Calculations on InZn2LiO4 [I-42m] with PBEsol yield a cell volume V of 195.7 Å³ and a number of atoms in the cell of 16. With PET-OMat-S (machine-learned potential), we obtain for Mg4SSeTe2 [Cm] a cell volume V of 471.7 Å³ and a number of formula units Z of 2.